Computed values

Compound, Symmetry, System, Method, Result
L11 PtCu, "R-3m, No. 166", +3% uniaxial strain along [0001], SevenNet-0 (machine-learned potential), strain-induced change in total energy 8.473 meV per atom; stress along the uniaxial loading direction (positive for tension) 6.109 GPa
Ru2PtAg, P3m1, "+3% biaxial strain in the (0001) plane, other dimensions held", PET-MAD-S 1.6 (machine-learned potential), strain-induced change in total energy 43.22 meV per atom; half-trace of the in-plane stress tensor (compression negative) 14.26 GPa
zinc-blende CdSe, F-43m, "+1.6% biaxial strain in the (001) plane, other dimensions held", Stillinger-Weber (force field), strain-induced change in total energy 5.349 meV per atom; half-trace of the in-plane stress tensor (compression negative) 1.878 GPa
Y3Sc2Al2N7, "R3m, No. 160", -1.5% biaxial strain in the (0001) plane, PBE, strain-induced change in total energy 7.376 meV per atom; half-trace of the in-plane stress tensor (compression negative) -6.596 GPa
α-MgH2, "P4_2/mnm, No. 136", +2.25% shear strain between [001] and [100], WC, strain-induced change in total energy 0.580 meV per atom; σ_shear 0.826 GPa
HfRh3, "Pm-3m, No. 221", -1.2% biaxial strain in the (001) plane, MACE-MPA-0 (machine-learned potential), strain-induced change in total energy 3.814 meV per atom; half-trace of the in-plane stress tensor (compression negative) -3.373 GPa
ordered GaTe0.5Se0.5, "R3m, No. 160", -2.25% biaxial strain in the (0001) plane, MACE-MPA-0+D3(BJ) (machine-learned potential), strain-induced change in total energy 7.325 meV per atom; half-trace of the in-plane stress tensor (compression negative) -1.974 GPa
w-BN, P63mc, +2% biaxial strain in the (10-10) plane, PBEsol, strain-induced change in total energy 14.22 meV per atom; half-trace of the in-plane stress tensor (compression negative) 19.11 GPa
antifluorite Li2S, -, +4.5% shear strain between [110] and [001], revPBE, strain-induced change in total energy 2.899 meV per atom; σ_shear 1.253 GPa
rutile GeO2, "P4_2/mnm, No. 136", -1.5% biaxial strain in the (001) plane, MACE-MPA-0 (machine-learned potential), strain-induced change in total energy 4.756 meV per atom; half-trace of the in-plane stress tensor (compression negative) -5.432 GPa
tetragonal BaO2, "I4/mmm, No. 139", +4.5% shear strain between [110] and [001], PBEsol, strain-induced change in total energy 2.982 meV per atom; σ_shear 1.300 GPa
ZnO, "F-43m, No. 216", "+3% biaxial strain in the (111) plane, other dimensions held", Tersoff (force field), strain-induced change in total energy 20.49 meV per atom; half-trace of the in-plane stress tensor (compression negative) 8.739 GPa
diamond (C), -, +0.8% biaxial strain in the (001) plane, AIREBO (force field), strain-induced change in total energy 2.654 meV per atom; half-trace of the in-plane stress tensor (compression negative) 9.260 GPa
TiPtSi, "F-43m, No. 216", "-2.4% biaxial strain in the (001) plane, other dimensions held", PW91, strain-induced change in total energy 24.83 meV per atom; half-trace of the in-plane stress tensor (compression negative) -9.687 GPa
zinc-blende InP, "F-43m, No. 216", "+2% biaxial strain in the (110) plane, other dimensions held", MACE-MPA-0 (machine-learned potential), strain-induced change in total energy 10.25 meV per atom; half-trace of the in-plane stress tensor (compression negative) 2.945 GPa
TaInPCl, -, "two-dimensional structure, +3% biaxial strain in its plane", PBE, strain-induced change in total energy 17.10 meV per atom; average in-plane stress (tensile positive) 3.627 N/m
ordered Mg0.5Zn0.5O, "P-6m2, No. 187", "+2% uniaxial strain along [1-100], other dimensions held", rigid-ion Morse (force field), strain-induced change in total energy 2.522 meV per atom; stress along the uniaxial loading direction (positive for tension) 3.612 GPa
ordered Si0.5Ge0.25Sn0.25, "P-4m2, No. 115", "-1.5% biaxial strain in the (001) plane, other dimensions held", GFN1-xTB (tight binding), strain-induced change in total energy 5.819 meV per atom; half-trace of the in-plane stress tensor (compression negative) -2.537 GPa
2H-ZnS, -, -0.8% biaxial strain in the (0001) plane, PBE, strain-induced change in total energy 1.187 meV per atom; half-trace of the in-plane stress tensor (compression negative) -1.162 GPa
wurtzite AlN, "P6_3mc, No. 186", -1.2% biaxial strain in the (0001) plane, WC, strain-induced change in total energy 4.429 meV per atom; half-trace of the in-plane stress tensor (compression negative) -5.736 GPa
B3N2As, "I-4m2, No. 119", +0.8% biaxial strain in the (001) plane, PBE, strain-induced change in total energy 1.638 meV per atom; half-trace of the in-plane stress tensor (compression negative) 4.161 GPa
cubic AlP, -, +1% biaxial strain in the (001) plane, GFN1-xTB (tight binding), strain-induced change in total energy 1.328 meV per atom; half-trace of the in-plane stress tensor (compression negative) 0.956 GPa
3C-SiC, F-43m, +1.2% uniaxial strain along [110], PET-MAD-S 1.6 (machine-learned potential), strain-induced change in total energy 1.843 meV per atom; stress along the uniaxial loading direction (positive for tension) 4.829 GPa
NaInSe2, "R-3m, No. 166", "+3.6% biaxial strain in the (0001) plane, other dimensions held", PBE, strain-induced change in total energy 19.85 meV per atom; half-trace of the in-plane stress tensor (compression negative) 3.212 GPa
AlB2-type ZrB2, P6/mmm, -1% biaxial strain in the (10-10) plane, MACE-MPA-0 (machine-learned potential), strain-induced change in total energy 3.870 meV per atom; half-trace of the in-plane stress tensor (compression negative) -5.984 GPa
LaAuGe, "P6_3mc, No. 186", "+1.6% uniaxial strain along [0001], other dimensions held", r2SCAN, strain-induced change in total energy 1.810 meV per atom; stress along the uniaxial loading direction (positive for tension) 1.339 GPa
HfSiC2, "R3m, No. 160", -1% uniaxial strain along [0001], PBEsol, strain-induced change in total energy 1.386 meV per atom; stress along the uniaxial loading direction (positive for tension) -3.221 GPa
AlB5As6, Pm, +1% biaxial strain in the (100) plane, GFN1-xTB (tight binding), strain-induced change in total energy 2.633 meV per atom; half-trace of the in-plane stress tensor (compression negative) 2.885 GPa
A7 Sb, -, +1% biaxial strain in the (0001) plane, PBE, strain-induced change in total energy 1.857 meV per atom; half-trace of the in-plane stress tensor (compression negative) 0.907 GPa
InGa3Al2N6, Cm, "+3% biaxial strain in the (001) plane, other dimensions held", PET-OMat-S (machine-learned potential), strain-induced change in total energy 24.49 meV per atom; half-trace of the in-plane stress tensor (compression negative) 10.25 GPa
ordered Hf0.5Zr0.25Ti0.25O2, "P-42m, No. 111", -0.8% uniaxial strain along [100], PBE, strain-induced change in total energy 0.714 meV per atom; stress along the uniaxial loading direction (positive for tension) -2.417 GPa
Sc2InN3, "I4/mmm, No. 139", "+1.5% biaxial strain in the (001) plane, other dimensions held", r²SCAN+rVV10, strain-induced change in total energy 7.254 meV per atom; half-trace of the in-plane stress tensor (compression negative) 6.725 GPa